Calculated properties

Calculations on MoFe$_{2}$Pt$_{3}$ (P4/mmm) ((001) in-plane biaxial strain of -0.8%) with DFT-PBEsol (remark: doubtful) yield an energy difference ΔE with respect to the unstrained lattice of 2.095 meV/atom.
Calculations on Hf$_{3}$Fe$_{2}$Ru (P4/mmm) with DFT (r2SCAN) yield a magnetic transition temperature (MFA) of 494 K and a paramagnetic Curie temperature θ$_{p}$ of 246 K.